Compound; Symmetry; Case; Method; Result
α-titanium; P63/mmc; -0.8% biaxial strain parallel to (0001); GGA-PBEsol; "ab-plane ρ × λ 12.55 10⁻¹⁶ Ω m²; c-axis resistivity–mean free path product 9.565 10⁻¹⁶ Ω m²; ΔE vs. the undeformed cell 1.369 meV atom⁻¹; average in-plane normal stress (+ tensile, − compressive) -1.584 GPa"
AlB2-type magnesium diboride; P6/mmm; at 5 GPa; r²SCAN; "ab-plane ρ × λ 8.493 10⁻¹⁶ Ω m²; c-axis resistivity–mean free path product 10.65 10⁻¹⁶ Ω m²"
gamma-titanium aluminide; -; -; vdW-DF-cx; "ab-plane ρ × λ 8.083 10⁻¹⁶ Ω m²; c-axis resistivity–mean free path product 10.30 10⁻¹⁶ Ω m²"
tetragonal TiWN; I41md; -; GGA-PBEsol; "ab-plane ρ × λ 12.21 10⁻¹⁶ Ω m²; c-axis resistivity–mean free path product 14.41 10⁻¹⁶ Ω m²; Voigt-Reuss-Hill Poisson ratio ν_VRH 0.292; longitudinal sound velocity vl (polycrystalline) 6.181 km/s; S-wave velocity of the polycrystalline material 3.350 km/s; Debye temperature from elastic constants 489.8 K"